Simulation summary

Crystal & Symmetry & Method & Result \\
\hline
paraelectric antimony sulfoiodide & - & r2SCAN+rVV10 & average net Bader charge per Sb atom 1.21 e; average net Bader charge per S atom -0.81 e; average net Bader charge per I atom -0.40 e \\
Sr$_{2}$NpZrS$_{6}$ & P2$_{1}$/c, no. 14 & r2SCAN+rVV10 & average net Bader charge per Sr atom 1.56 e; average net Bader charge per Np atom 2.03 e; average net Bader charge per Zr atom 2.22 e; average net Bader charge per S atom -1.23 e \\